Calculated properties

NbVO5 in Pnma, (100) surface, ending in O over V, from the bulk band edges | hybrid DFT (HSE06) | E_vac − E_CBM: 6.1 eV
Ca2MnNbO6 in P21/m, No. 11 | r²SCAN+U | Néel temperature: 37 K | T_ord (mean field): 69 K | Weiss constant θ: 44 K | magnon bandwidth: 15 meV | maximum spin-wave velocity: 2.2 km/s | spin-wave velocity along the slowest direction: 0.57 km/s
Ba2Mg4AgIn3 in P-4m2, No. 115 | DFT (r2SCAN) | D(EF): 0.47 per eV per atom
Tl2CdInCl5 in Immm | r²SCAN+rVV10 | me*[100]: 0.58 m_e | b-axis electron effective mass: 0.64 m_e | me*[001]: 0.68 m_e
Sr2HfNbO6 in P21/c, No. 14 | r²SCAN+rVV10 | magnetic moment per atom: 0.0 μ_B/atom
V5IrPt4 in P4/mmm | DFT (r2SCAN) | magnetic moment per atom: 0.0 μ_B/atom
Ba3Pd4Zn2In2 in P-3m1, No. 164 | DFT (r2SCAN) | width of the photon-energy range with hyperbolic dispersion: 0.00 eV | ⟨ε2^inter⟩ (800–2500 nm): 30
In8Sn2Bi in C2/m | DFT (r2SCAN) | EFG Vzz (Sn): -6.64 ×10²¹ V/m² | ηQ(Sn): 0.13 | EFG Vzz (Bi): -29.2 ×10²¹ V/m² | ηQ(Bi): 0.64 | unsigned quadrupole coupling constant (QCC) of Bi: 298 MHz | highest NQR transition frequency for Bi: 48.0 MHz